Nb<sub>3</sub>Cr<sub>2</sub> (No. 123) was studied in DFT-PBEsol, where its unit cell volume (Z = 2) equals 149.5 Å³.

MgPd<sub>3</sub>Ag<sub>2</sub> (No. 164) was studied in WC, where its unit cell volume (6 atoms) equals 93.99 Å³ and its volume per atom equals 15.66 Å³.

vanadium hemicarbide (No. 166) was studied in GAM, where its unit cell volume (hexagonal axes, Z = 3) equals 97.44 Å³.

InGa<sub>5</sub>N<sub>6</sub> (No. 156) was studied in r2SCAN+D4, where its unit cell volume equals 143.0 Å³ and its number of formula units Z equals 1.

Within r2SCAN+D4, Li<sub>2</sub>InAlSe<sub>4</sub> (No. 82) is found to have a unit cell volume (16 atoms) of 390.2 Å³.

vanadia (No. 199) was studied in DFT-r2SCAN, where its unit cell volume (Z = 4) equals 813.7 Å³.

CrFe<sub>2</sub>ScN (No. 123) was studied in DFT-r2SCAN, where its unit cell volume (Z = 1) equals 60.23 Å³.

InGaTe (No. 156) was studied in DFT-HSE06, where its unit cell volume equals 84.18 Å³ and its number of formula units Z equals 1.

NaBa<sub>2</sub>Cu<sub>3</sub>S<sub>5</sub> (No. 12) was studied in DFT-r2SCAN, where its unit cell volume (Z = 4) equals 939.0 Å³.

B<sub>4</sub>CN<sub>2</sub> (No. 141) was studied in DFT-PBEsol, where its unit cell volume equals 177.2 Å³ and its number of atoms in the cell equals 28.

Within DFT-PBEsol, ZrVMo2Si4 (Pmm2) is found to have a unit cell volume of 119.8 Å³, a number of atoms in the cell of 8 and a volume per atom of 14.97 Å³.

Within DFT-r2SCAN, Na<sub>2</sub>PtSe<sub>2</sub> (No. 36) is found to have a unit cell volume (20 atoms) of 448.4 Å³ and a volume per atom of 22.42 Å³.

Within DFT-PBEsol, ScCo<sub>2</sub>BSi (No. 107) is found to have a unit cell volume of 114.5 Å³ and a number of atoms in the cell of 10.

Within DFT-r2SCAN, TaNb<sub>3</sub>Fe<sub>4</sub>Ru<sub>4</sub>Al<sub>4</sub> (No. 215) is found to have a unit cell volume of 219.2 Å³ and a number of formula units Z of 1.

magnesium indium selenide (No. 111) was studied in r2SCAN+D3(BJ), where its unit cell volume equals 196.3 Å³ and its number of atoms in the cell equals 7.

Within r2SCAN+SOC, Cs<sub>2</sub>BaSn<sub>2</sub>Te<sub>4</sub> (No. 12) is found to have a unit cell volume of 776.5 Å³ and a number of atoms in the cell of 18.

Sc<sub>5</sub>Ir<sub>3</sub> (No. 193) was studied in DFT-r2SCAN, where its unit cell volume equals 305.1 Å³, its number of atoms in the cell equals 16 and its volume per atom equals 19.07 Å³.

Mo<sub>6</sub>IrAu (No. 200) was studied in DFT-PBE, where its unit cell volume (8 atoms) equals 126.6 Å³.

Within r2SCAN+D3(BJ), In<sub>4</sub>SSe<sub>3</sub>Te<sub>2</sub> (No. 160) is found to have a unit cell volume (hexagonal axes, 30 atoms) of 801.9 Å³ and a volume per atom of 26.73 Å³.

Ge<sub>5</sub>C<sub>3</sub> (No. 156) was studied in PET-OMAD-S (machine-learned potential), where its unit cell volume (Z = 1) equals 117.4 Å³.

CoPt<sub>2</sub>Cu (No. 187) was studied in DFT-PBEsol, where its unit cell volume equals 52.92 Å³, its number of formula units Z equals 1 and its volume per atom equals 13.23 Å³.

MgBeAl<sub>2</sub>Si<sub>2</sub>N<sub>6</sub> (No. 1) was studied in r2SCAN0, where its unit cell volume (Z = 1) equals 115.9 Å³ and its volume per atom equals 9.660 Å³.

CuTePSe (No. 160) was studied in SCAN+rVV10, where its unit cell volume (hexagonal axes) equals 283.4 Å³ and its number of formula units Z equals 3.

Within vdW-DF2, Be<sub>2</sub>Zn<sub>3</sub>S<sub>4</sub>Se (No. 119) is found to have a unit cell volume (20 atoms) of 390.3 Å³ and a volume per atom of 19.51 Å³.

Within mBEEF, HfZrTiMnAl<sub>3</sub> (No. 156) (remark: doubtful) is found to have a unit cell volume (Z = 1) of 120.9 Å³.

Within PET-MAD-S 1.6 (machine-learned potential), BaAg2Ge2 (I4/mmm) is found to have a unit cell volume of 228.4 Å³ and a number of atoms in the cell of 10.

Within DFT-r2SCAN, ScGa<sub>5</sub>Al (No. 123) is found to have a unit cell volume of 127.1 Å³, a number of atoms in the cell of 7 and a volume per atom of 18.16 Å³.

Hf<sub>3</sub>Se<sub>4</sub> (No. 12) was studied in DFT-PBEsol, where its unit cell volume (14 atoms) equals 296.5 Å³.

Au<sub>6</sub>InSn<sub>3</sub> (No. 36) was studied in DFT-PBEsol, where its unit cell volume equals 824.0 Å³ and its number of atoms in the cell equals 40.

Within PET-OMat-S (machine-learned potential), Ti<sub>6</sub>ZnSi (No. 187) is found to have a unit cell volume (8 atoms) of 127.5 Å³ and a volume per atom of 15.93 Å³.

aluminium antimonide (No. 220) was studied in r2SCAN+rVV10, where its unit cell volume (24 atoms) equals 676.3 Å³.

BaGaH<sub>5</sub> (No. 176) was studied in DFT-r2SCAN, where its unit cell volume equals 180.3 Å³ and its number of atoms in the cell equals 14.